Calculated properties

r2SCAN meta-GGA gives intermetallic HfTi3Zn4 (P4/mmm) an E above hull of 31 meV atom⁻¹, an E_coh per atom of 3.52 eV atom⁻¹, a total density of states (TDOS) at EF of 0.22 per eV per atom, a γ_bare of 4.08 mJ/(mol K²), a mass per unit volume of 7.66 g/cm^3 and a formation energy E_f calculated with spin–orbit coupling (SOC) of -0.228 eV atom⁻¹.

r2SCAN+rVV10 gives strontium indium arsenide (SrInAs) (Pnma) a constant-volume heat capacity at 50 K of 35.7 J/(mol K), a constant-volume heat capacity at 100 K of 59.1 J/(mol K), a constant-volume heat capacity at 200 K of 70.2 J/(mol K), a constant-volume heat capacity at 298 K of 72.6 J/(mol K), a constant-volume heat capacity at 600 K of 74.4 J/(mol K) and a constant-volume heat capacity at 1000 K of 74.7 J/(mol K).